Computed values

r2SCAN meta-GGA run on Ir₂LaGe₂ in P4/nmm, #129 finished: bulk modulus B = 162 GPa